With r²SCAN+rVV10, we obtain for ZrI2 (zirconium diiodide) [Pmn21] an electron affinity of the monolayer of 3.81 eV, a single-layer thickness (outermost atoms, center to center) of 4.40 Å, a single-layer strain on separation from the parent crystal of 0.0 %, a layer-to-layer distance in the crystal of 7.50 Å and a minimum interatomic separation between neighbouring layers of 4.11 Å.

Calculations on Sn2IBr3 [C2/m] with r²SCAN+rVV10 yield an electron affinity of the monolayer of 3.92 eV, a single-layer thickness (outermost atoms, center to center) of 3.90 Å, a layer-to-layer distance in the crystal of 6.06 Å and a minimum interatomic separation between neighbouring layers of 3.44 Å.

With r²SCAN+rVV10, we obtain for SnGaON [Pca21] an electron affinity of the monolayer of 2.86 eV, a single-layer thickness (outermost atoms, center to center) of 5.62 Å, a layer-to-layer distance in the crystal of 8.76 Å and a minimum interatomic separation between neighbouring layers of 3.92 Å.

With r²SCAN+rVV10, we obtain for C8H8BiCl3N4 [P-1] an electron affinity of the monolayer of 3.83 eV, a single-layer thickness (outermost atoms, center to center) of 12.08 Å, a layer-to-layer distance in the crystal of 8.83 Å and a minimum interatomic separation between neighbouring layers of 2.35 Å.